DFT results

Q: What does r2SCAN meta-GGA give for orthorhombic Ba3SiO (Imma)?
A: The unit cell volume is 617.3 Å³, the number of formula units Z is 4 and the volume per atom is 30.86 Å³.

Task: estimate the r2SCAN meta-GGA result for monoclinic Hf3CS3 (P21/m).
Answer: volume of the unit cell (Z = 2) 247.4 Å³

Task: estimate the r2SCAN meta-GGA result for cubic Mg3Ni6Ga2 intermetallic (Im-3m).
Answer: unit cell volume 608.5 Å³ and number of atoms in the cell 44

Task: estimate the HSE06 hybrid DFT result for rhombohedral Al2PSb (R3m).
Answer: cell volume (hexagonal axes) 592.3 Å³, number of formula units Z 6 and volume per atom 24.68 Å³

Task: estimate the r2SCAN meta-GGA result for alpha-MoCl3 (C2/m).
Answer: unit cell volume 398.6 Å³ and number of formula units Z 4

Task: estimate the CHGNet 0.3.0 (machine-learned potential) result for ZrNbCN (P4/mmm).
Answer: cell volume V 47.69 Å³ and number of formula units Z 1

Q: What does PET-MAD-S 1.6 (machine-learned potential) give for rhombohedral ordered CdS0.2Te0.8 (R3m)?
A: The unit cell volume (hexagonal axes, 30 atoms) is 992.9 Å³.

Q: What does r2SCAN meta-GGA give for tetragonal CoCaSiH (P4/nmm)?
A: The volume of the conventional unit cell is 116.7 Å³ and the number of formula units Z is 2.

Q: What does DFT (PBEsol) give for HfYB4 (Pmmm)?
A: The unit cell volume is 64.32 Å³, the number of formula units Z is 1 and the volume per atom is 10.72 Å³.

Task: estimate the r2SCAN meta-GGA result for α-Ga2O3 (R-3c).
Answer: cell volume (hexagonal axes, 30 atoms) 289.2 Å³ and volume per atom 9.640 Å³

Task: estimate the r2SCAN meta-GGA result for tetragonal SrMg6AlIn intermetallic (P4mm).
Answer: unit cell volume 224.3 Å³ and number of atoms in the cell 9

Q: What does DFT-LDA give for rhombohedral HgMgAsBr (R3m)?
A: The unit cell volume (hexagonal axes) is 340.6 Å³ and the number of formula units Z is 3.

Q: What does LAK give for β-AlCo?
A: The volume of the unit cell is 23.09 Å³ and the number of formula units Z is 1.

Task: estimate the r2SCAN meta-GGA result for orthorhombic copper aluminum telluride (Cu4Al3Te7) (Cmc21).
Answer: volume of the unit cell (56 atoms) 1514 Å³

Task: estimate the r2SCAN meta-GGA result for rhombohedral Ca2Au3Ga intermetallic (R-3m).
Answer: unit cell volume (hexagonal axes, 18 atoms) 371.7 Å³ and volume per atom 20.65 Å³

Q: What does mBEEF give for trigonal iron oxide (Fe2O) (P-3m1)?
A: The cell volume (Z = 1) is 31.50 Å³.